First-principles data

According to an optimally tuned hybrid with spin-orbit coupling, GeSiO4 (No. 82) has a calculated VBM–CBM gap of 9.02 eV.
According to HSE06, Fe3Al2Ge3 (No. 2) has a calculated VBM–CBM gap of 0.00 eV.